HfIr (space group Cmcm) / DFT (r2SCAN) / density of states at the Fermi level with spin-orbit coupling: 0.32 per eV per atom / spin-orbit-corrected cohesive energy E_coh: 7.26 eV atom⁻¹
CaAu2Ga5 (space group C2/m) / DFT (r2SCAN) / density of states at the Fermi level with spin-orbit coupling: 0.33 per eV per atom
Ba8AgAu2 (space group C2/m) / DFT (r2SCAN) / density of states at the Fermi level with spin-orbit coupling: 1.01 per eV per atom
ReTcO6 (space group Fm-3m) / DFT (r2SCAN) / density of states at the Fermi level with spin-orbit coupling: 0.24 per eV per atom
LaRhPtGa2 (space group P4/nmm) / DFT (r2SCAN) / density of states at the Fermi level with spin-orbit coupling: 0.75 per eV per atom
Pu2Au3Al4Si2 (space group Cmmm) / DFT (r2SCAN) / density of states at the Fermi level with spin-orbit coupling: 0.69 per eV per atom
Rh2SbTe3 (space group Pm) / DFT (r2SCAN) / density of states at the Fermi level with spin-orbit coupling: 0.47 per eV per atom
Y3PtGa3 (space group C2/m) / DFT (r2SCAN) / density of states at the Fermi level with spin-orbit coupling: 0.47 per eV per atom